formula	symmetry	case	method	remark	highest optical phonon frequency at Γ [cm⁻¹]
beta-K2CrO4	-	-	optB88-vdW	without LO-TO splitting	945
tetragonal BAl4N2As3	I-4m2	-	r²SCAN	without LO-TO splitting	637
MoZn2	R-3m	-	PET-MAD-S 1.6 (machine-learned potential)	without LO-TO splitting	226
rhombohedral V4Cr	R-3m	at 12 GPa	PET-OMAD-S (machine-learned potential)	without LO-TO splitting	293
CaNiSiGe2	I4mm	-	PET-OMat-S (machine-learned potential)	without LO-TO splitting	365
CsNO2	Imm2	-	Hartree-Fock	without LO-TO splitting	1586
Ti2WIn	P4/mmm	-	r²SCAN	without LO-TO splitting	291
trigonal Sc2InGa3N6	P-3m1	-	r²SCAN	without LO-TO splitting	681
Sr3InO	Pm-3m	-2% biaxial strain in the (001) plane	HSE	without LO-TO splitting	245
cubic Ca3MgO	Pm-3m	-	HSEsol+SOC	without LO-TO splitting	266
HgZn5S4Te2	R3	+3% shear strain between [11-20] and [0001]	PET-OMAD-S (machine-learned potential)	without LO-TO splitting	316
cubic AgCu7	Fm-3m	-	GFN1-xTB (tight binding)	without LO-TO splitting	184
rhombohedral Ag3PO4	R3c	-	r²SCAN	without LO-TO splitting	1001
tetragonal Bi2O2Te	I4/mmm	-1.6% biaxial strain in the (110) plane	GGA-PBEsol	without LO-TO splitting	417
orthorhombic Rb2AgVSe4	Fddd	-	r²SCAN+rVV10	without LO-TO splitting	370
orthorhombic CaB2O4	Pbcn	-	r²SCANh	without LO-TO splitting	1624